Within r2SCAN meta-GGA, PdPt4Zn5 in P4/mmm is found to have a product of resistivity and electron mean free path along the least favourable axis of 12.9 ×10⁻¹⁶ Ω m².
Within r2SCAN meta-GGA, Ba2Sr(AsO4)2 in R-3m is found to have an electron effective mass of 0.44 m₀.
Within r2SCAN meta-GGA, RhPtAgIn in F-43m is found to have a density of states at the Fermi level of 0.20 per eV per atom.
A neutral iridium-site vacancy (VIr) in Y2Ir3Ge5 in Ibam (lattice site 4a (0 0 0.25), μ_Ir at the Ir-rich limit) was studied in r2SCAN meta-GGA, where its defect formation energy without geometry optimisation equals 1.81 eV and its change in total magnetization equals 0.0 μ_B.
CoPdPt2 in P4/mmm was studied in r2SCAN meta-GGA, where its saturation magnetization equals 0.63 T and its spin polarization P at the Fermi energy equals -51 %.
CB electrons in nadorite (PbSbO2Cl) was studied in HSE06 with spin–orbit coupling, where its S (300 K, doping 1e+18 cm⁻³) equals -359 μV/K, its S (300 K, doping 1e+19 cm⁻³) equals -174 μV/K and its S (300 K, doping 1e+20 cm⁻³) equals -51 μV/K.
Within HSE06 hybrid DFT, Ba3GdInS6 in R-3c is found to have an ion-clamped dielectric constant of 5.27, a RI of 2.30, a Δn of 0.116, an optical reflectivity at photon energies below Eg of 0.155 and an optical polarizability of 41.1 Å³ per formula unit.
A selenium-site vacancy (VSe) in Sr2Zn2O2SeS in P3m1 was studied in HSE06 hybrid DFT, where its (+2/0) charge transition level above the VBM equals 1.61 eV, its (+2/0) charge transition level below the CBM equals 1.49 eV, its (0/−1) charge transition level above the VBM equals 3.08 eV and its (0/−1) charge transition level below the CBM equals 0.01 eV.
La2TiPd9 in P4/mmm was studied in r2SCAN meta-GGA, where its absorption cross section per particle volume (C_abs/V) for a small sphere immersed in water, 400 to 700 nm equals 9.6 μm²/μm³ and its absorption cross section per particle volume (C_abs/V) for a small sphere immersed in water, 700 to 1350 nm equals 3.2 μm²/μm³.
Within r2SCAN meta-GGA, RhAl2Cu2 in P4/m ((1,1) superlattice) is found to have a cell volume per atom of 12.9 Å³ per atom.
Within r2SCAN+rVV10, AuSnTe in P3m1 is found to have a distance between the nearest gold and tin atoms of 2.80 angstrom and a distance between the nearest gold and tellurium atoms of 2.87 angstrom.
Within DFT-LDA, a (100)-oriented film of Sc4GeS3 (thickness ≈ 8 Å, In substituted for the outermost Sc) is found to have an E_vac − EF of 4.07 eV.
Within DFT-LDA, Au10ZnAgSb2 in I4/mmm (remark: doubtful: it includes the strain energy of another functional's geometry) is found to have a formation enthalpy of 0.09 eV/atom.
Within PBE0, P on Si's site next to Si on Hf's site in HfSiO4 in I41/amd is found to have an E_bind (P(Si)^+1 + Si(Hf)^0 ⇌ (P(Si)-Si(Hf))^+1, positive if bound) of 0.64 eV and an E_bind (P(Si)^+1 + Si(Hf)^-1 ⇌ (P(Si)-Si(Hf))^0, positive if bound) of 0.82 eV.
LiMn2B7 in Pm was studied in r2SCAN meta-GGA, where its formation enthalpy equals -0.01 eV/atom.
Within HSE06 hybrid DFT, Sr2OI2 in Ibam (+2% biaxial strain in the (100) plane, other dimensions held) is found to have a calculated minimum direct energy gap of 4.334 eV.
LaTiNbIr2 in I-4m2 was studied in r2SCAN meta-GGA, where its ωp equals 3.79 eV, its r.m.s. Fermi speed equals 4.52 ×10⁵ m/s, its bulk resistivity × electron mean free path equals 16.0 ×10⁻¹⁶ Ω m², its minimum plasma frequency equals 2.51 eV, its largest intraband plasma frequency equals 4.29 eV and its ρλ along the most favorable axis equals 12.7 ×10⁻¹⁶ Ω m².
Within r2SCAN meta-GGA, LaRhCuSn2 in P4/nmm is found to have an ωp of 4.61 eV, a r.m.s. Fermi speed of 5.97 ×10⁵ m/s, a bulk resistivity × electron mean free path of 14.6 ×10⁻¹⁶ Ω m², a minimum plasma frequency of 3.53 eV, a largest intraband plasma frequency of 5.07 eV and a ρλ along the most favorable axis of 12.4 ×10⁻¹⁶ Ω m².
The neutral nitrogen interstitial (N(i)) in TaFePt14 in P4/mmm (32 atoms per supercell) was studied in BEEF-vdW, where its DOS within ~0.4 eV of EF equals 1.005 states/eV per atom, its spin polarisation of the electronic states near the Fermi level equals -5.20 %, its net spin magnetisation per cell equals 9.016 μ_B and its highest spin magnetic moment among all atomic sites equals 3.222 μ_B.
Within r2SCAN meta-GGA, Ca3Ce2TiP6 in C2/m is found to have a formation energy relative to the convex hull of 56 meV/atom, a cohesive energy Ec of 4.66 eV/atom and a density ρ of 3.83 g/cc.
Within r2SCAN meta-GGA, Y6Ir2Ga in Immm is found to have an interband ε2 at 3 eV of 11 and an interband ε2 at 5 eV of 7.0.
CaBiSbO6 in P-31c was studied in r2SCAN meta-GGA, where its cell volume per atom equals 14.0 Å³ per atom.
Within PET-MAD-S 1.6+D3(BJ) (machine-learned potential), AuI in P-3m1 is found to have a lowest optical phonon frequency at Γ (imaginary shown as negative) of -47.74 cm-1.
ordered YCu2In0.5Ga1.5 in P-4m2 was studied in r2SCAN meta-GGA, where its electric field gradient Vzz at Y equals 3.15 ×10²¹ V/m², its quadrupole asymmetry parameter for yttrium equals 0.15, its electric field gradient Vzz at In equals -7.68 ×10²¹ V/m², its quadrupole asymmetry parameter for indium equals 0.00, its In quadrupolar coupling magnitude equals 143 MHz and its maximum indium nuclear quadrupole resonance (NQR) frequency equals 23.9 MHz.
Within rev-vdW-DF2, Zr2SnSSe5 in Cm ((001)-plane biaxial strain: +1.6%, cell clamped out of plane) is found to have a strain energy Es of 4.527 meV/atom and an average in-plane normal stress (+ tensile, − compressive) of 1.805 GPa.
Within r2SCAN meta-GGA, AlPOTe2Se in P1 is found to have a formation enthalpy of -0.75 eV/atom.
As on Se's site in YCuSe2 in C2/m (site 4i at 0.38 0 0.71) was studied in r2SCAN with HSE06 band edges, where its unpaired electron count at charge 0 equals 1 and its unpaired electron count at charge -1 equals 0.00.
Gd3NSe3 in Pnma was studied in r2SCAN meta-GGA, where its calculated band-gap energy equals 1.45 eV.
Within r2SCAN meta-GGA, La2NiAuZn in P2_1/m (remark: metallic, and in good metals electrons carry most of the heat) is found to have a B/G ratio of 5.46, a longitudinal sound velocity of 3.07 km/s, a shear wave velocity of 1.18 km/s, a mean sound velocity vm of 1.34 km/s, a TD of 140 K and a minimum phonon thermal conductivity of 0.37 W m⁻¹ K⁻¹.
The neutral hydrogen interstitial (H(i)) in TlGeVCl6 in P312 (27-atom supercell, referenced to the pure elements) was studied in r2SCAN+rVV10 (remark: doubtful: it includes the strain energy of another functional's geometry), where its energy of formation equals 0.55 eV.
The (010) surface of Y6CuSe3S2 in C2/m (11.9 Å film) was studied in r2SCAN meta-GGA, where its calculated band-gap energy equals 0.00 eV.
Within r2SCAN with spin–orbit coupling, p-type carriers in Er(OH)2Cl in P2_1/m is found to have a S (900 K, doping 1e+18 cm⁻³) of 749 μV/K, a S (900 K, doping 1e+19 cm⁻³) of 551 μV/K, a S (900 K, doping 1e+20 cm⁻³) of 355 μV/K and a S (900 K, doping 1e+21 cm⁻³) of 177 μV/K.